{"compound": "HfZrRu₂Sb₂", "space_group": "P4̄m2, no. 115", "method": "r2SCAN", "unit-cell volume (6 atoms) [Å³]": 125.0, "volume per atom [Å³]": 20.83}
{"compound": "VTaO4", "space_group": "Pmma", "method": "MACE-MPA-0 (machine-learned potential)", "unit-cell volume (12 atoms) [Å³]": 225.9}
{"compound": "MgTi2CoIr2Al2", "space_group": "P-4m2", "method": "r2SCAN", "unit-cell volume (8 atoms) [Å³]": 114.4}
{"compound": "Nb₃Pd₂Al₃", "space_group": "P6̄2m, no. 189", "method": "PBEsol", "unit-cell volume (Z = 1) [Å³]": 132.6}
{"compound": "MgAu₂Al", "space_group": "I4/mmm, no. 139", "method": "r2SCAN", "unit-cell volume [Å³]": 132.8, "number of atoms in the cell": 8}
{"compound": "MoAlO₂", "space_group": "R3̄m, no. 166", "method": "PBEsol", "unit-cell volume (hexagonal axes, Z = 3) [Å³]": 130.6, "volume per atom [Å³]": 10.88}
{"compound": "Pd₅RhTe₄", "space_group": "P1, no. 1", "method": "r2SCAN", "unit-cell volume [Å³]": 424.4, "number of atoms in the cell": 20}
{"compound": "LiCaN", "space_group": "P42/mmc", "method": "PBEsol+D3(BJ)", "unit-cell volume (6 atoms) [Å³]": 87.14, "volume per atom [Å³]": 14.52}
{"compound": "Ti8Ge7C", "space_group": "F-43m", "method": "PBEsol", "unit-cell volume [Å³]": 1368, "number of formula units Z": 4}
{"compound": "Heusler Cu₂HfAl", "space_group": "Fm3̄m, no. 225", "method": "r2SCAN", "unit-cell volume [Å³]": 233.8, "number of formula units Z": 4}
{"compound": "Fe₄NiB₂As", "space_group": "I4/mcm, no. 140", "method": "PBE", "unit-cell volume (Z = 4) [Å³]": 320.0, "volume per atom [Å³]": 10.00}
{"compound": "Zr₂CN", "space_group": "P6₃/mmc, no. 194", "method": "BEEF-vdW", "unit-cell volume [Å³]": 104.1, "number of formula units Z": 2}
{"compound": "Ba₃SnO", "space_group": "Imma, no. 74", "method": "PBE", "unit-cell volume [Å³]": 662.2, "number of formula units Z": 4, "volume per atom [Å³]": 33.11}
{"compound": "layered perovskite LiLaTiO₄", "method": "PBE", "unit-cell volume (Z = 2) [Å³]": 175.1, "volume per atom [Å³]": 12.51}
{"compound": "VFe₂Pd₂Pt₄", "space_group": "Cm, no. 8", "method": "PBEsol", "remark": "doubtful", "unit-cell volume [Å³]": 249.8, "number of formula units Z": 2}
{"compound": "Li₇CN₂", "space_group": "P4/mmm, no. 123", "method": "r2SCAN", "unit-cell volume [Å³]": 168.4, "number of formula units Z": 1, "volume per atom [Å³]": 16.84}
{"compound": "Li₃H₂", "space_group": "R3̄m, no. 166", "method": "r²SCAN+rVV10", "unit-cell volume (hexagonal axes) [Å³]": 153.0, "number of formula units Z": 3, "volume per atom [Å³]": 10.20}
{"compound": "ZrTiCSb", "space_group": "P3̄m1, no. 164", "method": "r2SCAN", "unit-cell volume (8 atoms) [Å³]": 131.7}
{"compound": "CdSi(BO₃)₂", "space_group": "R3̄, no. 148", "method": "r2SCAN", "unit-cell volume (hexagonal axes) [Å³]": 273.9, "number of formula units Z": 3, "volume per atom [Å³]": 9.130}
{"compound": "MnFe₃Se₄", "space_group": "I4̄2m, no. 121", "method": "r²SCAN+rVV10", "unit-cell volume [Å³]": 362.6, "number of atoms in the cell": 16, "volume per atom [Å³]": 22.66}
{"compound": "HfGe₃O₈", "space_group": "Cm, no. 8", "method": "MACE-MPA-0+D3(BJ) (machine-learned potential)", "unit-cell volume (Z = 2) [Å³]": 285.1, "volume per atom [Å³]": 11.88}
{"compound": "MoSi2-type FeAl2", "space_group": "I4/mmm", "method": "r2SCAN", "unit-cell volume [Å³]": 75.90, "number of atoms in the cell": 6, "volume per atom [Å³]": 12.65}
{"compound": "ZrTi2S6", "space_group": "C2/m", "method": "r²SCAN+rVV10", "unit-cell volume (18 atoms) [Å³]": 368.6}
{"compound": "Nb₄AlC₃", "space_group": "P6₃/mmc, no. 194", "method": "vdW-DF-cx", "unit-cell volume [Å³]": 205.1, "number of formula units Z": 2}